Computed values

With DFT (r2SCAN), we obtain for AgZnF3 (R-3c) a Zn–F nearest-neighbor distance of 2.02 angstrom and an Ag–F nearest-neighbor distance of 2.40 angstrom.
With DFT (r2SCAN), we obtain for GeS2 (I-42d) a Ge–S nearest-neighbor distance of 2.23 angstrom.
Calculations on Ti5Sb3Se (P63/mcm) with DFT (r2SCAN) yield a Ti–Se nearest-neighbor distance of 2.56 angstrom and a Ti–Sb nearest-neighbor distance of 2.77 angstrom.
With r2SCAN+rVV10, we obtain for K2MnHf2Te6 (C2/m) a Hf–Te nearest-neighbor distance of 2.89 angstrom, a Mn–Te nearest-neighbor distance of 2.91 angstrom and a K–Te nearest-neighbor distance of 3.46 angstrom.
Calculations on Ba2Sr4Ca3 (C2/m) with DFT (r2SCAN) yield a Sr–Ca nearest-neighbor distance of 4.03 angstrom and a Ba–Ca nearest-neighbor distance of 4.06 angstrom.
Calculations on Ti2MoGe (P4/mmm) with DFT (r2SCAN) yield a Ti–Mo nearest-neighbor distance of 2.73 angstrom and a Ti–Ge nearest-neighbor distance of 2.74 angstrom.
With DFT (r2SCAN), we obtain for La2Pt6GeB (I4mm) a Pt–B nearest-neighbor distance of 2.13 angstrom, a Pt–Ge nearest-neighbor distance of 2.35 angstrom and a La–Pt nearest-neighbor distance of 2.97 angstrom.
Calculations on Ba3Bi2O (Cmcm) with r2SCAN+rVV10 yield a Ba–O nearest-neighbor distance of 2.45 angstrom and a Ba–Bi nearest-neighbor distance of 3.67 angstrom.
With DFT (r2SCAN), we obtain for La3Rh8In (R3m) a NN Rh–Rh separation of 2.64 angstrom, a La–Rh nearest-neighbor distance of 3.06 angstrom and a Rh–In nearest-neighbor distance of 3.08 angstrom.
With DFT (r2SCAN), we obtain for Y3InN (P63/mmc) an Y–N nearest-neighbor distance of 2.39 angstrom and an Y–In nearest-neighbor distance of 3.38 angstrom.
Calculations on La12SnGe5 (Immm) with DFT (r2SCAN) yield a NN Ge–Ge separation of 2.54 angstrom, a La–Ge nearest-neighbor distance of 3.08 angstrom and a La–Sn nearest-neighbor distance of 3.48 angstrom.
Calculations on CeGaSe2 (P21/m) with DFT (r2SCAN) yield a Ga–Se nearest-neighbor distance of 2.47 angstrom and a Ce–Se nearest-neighbor distance of 3.06 angstrom.
With DFT (r2SCAN), we obtain for LaAg (Pnma) a NN Ag–Ag separation of 2.99 angstrom and a La–Ag nearest-neighbor distance of 3.18 angstrom.
Calculations on LaRhPdSnSb (P4/nmm) with DFT (r2SCAN) yield a Rh–Sb nearest-neighbor distance of 2.55 angstrom, a Rh–Sn nearest-neighbor distance of 2.64 angstrom, a Pd–Sb nearest-neighbor distance of 2.70 angstrom and a La–Sb nearest-neighbor distance of 3.43 angstrom.
With DFT (r2SCAN), we obtain for Li3InSb2 (Ibam) a Li–Sb nearest-neighbor distance of 2.83 angstrom and a Li–In nearest-neighbor distance of 2.89 angstrom.
Calculations on β-AgVO3 (Cm) with DFT (r2SCAN) yield a V–O nearest-neighbor distance of 1.66 angstrom and an Ag–O nearest-neighbor distance of 2.24 angstrom.
Calculations on RhPtZnAl (F-43m) with DFT (r2SCAN) yield a Pt–Zn nearest-neighbor distance of 2.61 angstrom, a Rh–Al nearest-neighbor distance of 2.61 angstrom and a Rh–Zn nearest-neighbor distance of 2.61 angstrom.
With DFT (r2SCAN), we obtain for CaPdZnSn2 (I-4m2) a Pd–Sn nearest-neighbor distance of 2.67 angstrom, a Zn–Sn nearest-neighbor distance of 2.67 angstrom and a Ca–Sn nearest-neighbor distance of 3.44 angstrom.
Calculations on Cs3KTl2Br6 (C2/m) with r2SCAN+rVV10 yield a K–Br nearest-neighbor distance of 3.30 angstrom, a Tl–Br nearest-neighbor distance of 3.34 angstrom and a Cs–Br nearest-neighbor distance of 3.56 angstrom.
Calculations on Nb4Pd (C2/m) with DFT (r2SCAN) yield a NN Nb–Nb separation of 2.72 angstrom and a NN Pd–Pd separation of 2.76 angstrom.
With r2SCAN+rVV10, we obtain for Sr2AcPaAs4 (P2/m) a Pa–As nearest-neighbor distance of 2.85 angstrom, a Sr–As nearest-neighbor distance of 3.10 angstrom and an Ac–As nearest-neighbor distance of 3.11 angstrom.
With DFT (r2SCAN), we obtain for Pd2In (Pnma) a Pd–In nearest-neighbor distance of 2.72 angstrom.
Calculations on NbMnRuIr (F-43m) with DFT (r2SCAN) yield a Mn–Ru nearest-neighbor distance of 2.69 angstrom, a Nb–Ir nearest-neighbor distance of 2.69 angstrom and a Nb–Ru nearest-neighbor distance of 2.69 angstrom.
Calculations on NaMgCrF6 (P-31c) with r2SCAN+U yield a Cr–F nearest-neighbor distance of 1.92 angstrom, a Mg–F nearest-neighbor distance of 1.99 angstrom and a Na–F nearest-neighbor distance of 2.32 angstrom.